Within DFT (PBEsol), cubic K3AgBr4 (space group No. 221) is found to have a density of 3.608 g/cm³, a mean distance to the nearest neighbour of 3.153 Å, a lattice constant a of 6.306 Å, a mean distance from Ag to its 6 nearest neighbours of 3.153 Å and a mean distance from K to its 6 nearest neighbours of 3.153 Å.